[r2SCAN] Tl3Mg2SbS6 [C2/m, monoclinic]: electron effective mass mn* (density of states) = 0.77 m_0, effective density of states in the conduction band at 300 K = 1.7e+19 cm^-3, ΔE to next CB = 1.54 eV, effective mass of holes = 0.27 m_0, valence-band density-of-states effective mass = 0.58 m_0, hole effective density of states (Nv) at 300 K = 1.1e+19 cm^-3
[r2SCAN+rVV10] MgMn3Te4 [P-4m2, tetragonal]: electron effective mass mn* (density of states) = 1.9 m_0, effective density of states in the conduction band at 300 K = 6.4e+19 cm^-3, E(next same-spin CB) − E(lowest CB) = 0.09 eV, effective mass of holes = 3.5 m_0, valence-band density-of-states effective mass = 6.7 m_0, hole effective density of states (Nv) at 300 K = 4.4e+20 cm^-3
[r2SCAN] Na2TlAlO4 [I-4, tetragonal]: electron effective mass mn* (density of states) = 0.44 m_0, effective density of states in the conduction band at 300 K = 7.4e+18 cm^-3, effective mass of holes = 3.4 m_0, valence-band density-of-states effective mass = 6.0 m_0, hole effective density of states (Nv) at 300 K = 3.6e+20 cm^-3, valence-band separation Ev1 − Ev2 = 0.13 eV
[r2SCAN] Ba3Yb2O5Te [P4/mmm]: electron effective mass mn* (density of states) = 11 m_0, effective density of states in the conduction band at 300 K = 8.9e+20 cm^-3, E(next same-spin CB) − E(lowest CB) = 2.99 eV, effective mass of holes = 1.1 m_0, valence-band density-of-states effective mass = 2.6 m_0, hole effective density of states (Nv) at 300 K = 1e+20 cm^-3